DFT results

Task: estimate the r²SCAN, with HSE06's ε∞ result for LiRuO3 in R3c.
Answer: wavenumber of the highest vibrational mode at the Brillouin zone center with TO–LO splitting 806 cm-1 and greatest of the three principal refractive indices 3.60